Calculated properties

In the lab, BePo (F-43m) shows a density of 7.3 g/cm³ (sphalerite).
Task: estimate the HSE06+D3 result for BePo (F-43m).
Answer: calculated minimum direct band gap 2.87 eV and density 7.67 g/cm^3

Task: estimate the GW (G0W0@r2SCAN) result for NaScSi2O6 (#15).
Answer: calculated minimum direct band gap 8.70 eV, spectral weight of the quasiparticle peak at the VBM 0.79 and QP weight at the CBM 0.85

Q: What does HSE06 give for Rb3LaNp2O9 (P-3m1)?
A: The calculated minimum direct band gap is 3.66 eV.

Q: What does HSE06 give for RbAg2F7 (#15)?
A: The calculated minimum direct band gap is 3.04 eV and the calculated band gap with SOC is 2.96 eV.

Task: estimate the HSE06 result for CeFeCl6 (#12).
Answer: calculated minimum direct band gap 1.63 eV

Task: estimate the HSE06 result for C9H13Cl3N2O (P-1).
Answer: calculated minimum direct band gap 4.22 eV and calculated band gap with SOC 4.20 eV

Task: estimate the HSE06 result for BeZnSi2P4 (#121).
Answer: calculated minimum direct band gap 1.55 eV

Q: What does HSE06 give for IrBO3 (#167)?
A: The calculated minimum direct band gap is 3.61 eV, the calculated band gap with SOC is 3.45 eV, the density is 9.14 g/cm^3 and the ΔE vs. competing phases is 33 meV atom⁻¹.

Task: estimate the HSE06 result for AcSnSbO6 (#163).
Answer: calculated minimum direct band gap 4.85 eV, calculated band gap with SOC 4.73 eV and calculated SOC-corrected minimum direct gap 4.73 eV

Task: estimate the HSE06 result for MgWN2 (R3m).
Answer: calculated minimum direct band gap 2.38 eV

Task: estimate the HSE06 result for Tl2GaCrCl6 (P-1).
Answer: calculated minimum direct band gap 1.90 eV and calculated band gap with SOC 1.89 eV

Task: estimate the HSE06 result for Cu4CoGe2S7 (#5).
Answer: calculated minimum direct band gap 1.76 eV

Q: What does r2SCAN give for NaCuPaS3 (#63)?
A: The calculated minimum direct band gap is 0.70 eV and the calculated band gap with SOC is 0.54 eV.

Q: What does HSE06 give for Ba2Sn3O8 (#12)?
A: The calculated minimum direct band gap is 4.40 eV, the calculated band gap with SOC is 3.87 eV and the calculated SOC-corrected minimum direct gap is 4.39 eV.

Task: estimate the HSE06 result for AgAsSeO6 (P312).
Answer: calculated minimum direct band gap 2.78 eV and calculated band gap with SOC 1.97 eV

Q: What does HSE06 give for orthorhombic Sc2Mo3O12?
A: The calculated minimum direct band gap is 5.24 eV and the calculated band gap with SOC is 5.15 eV.